DFT results

Cs3In2Sb2 in Immm, (017) slab | r²SCAN+rVV10 | work function φ 2.46 eV
Sc5RhGa4 in P4/mmm, (101) slab, 12.9 Å thick | HSE06 | work function φ 3.39 eV
YMoFe11 in Imm2, (100) slab | r2SCAN | work function φ 3.90 eV
HfZrS2Te2, sheet | SCAN+rVV10 | work function φ 5.07 eV
YbCrO3 in Pnma, (001) surface, ending in 2 O over O | r2SCAN | work function φ 4.64 eV
LaCoGe2, (001) film, about 8 Å thick | r2SCAN | work function φ 3.89 eV
CoPdSb2 in P-3m1, (10-11) surface, ending in half a plane of Co over Sb | r2SCAN | work function φ 4.27 eV
LaYPt2 in Amm2, (010) slab, 11.5 Å thick | r2SCAN | work function φ 3.18 eV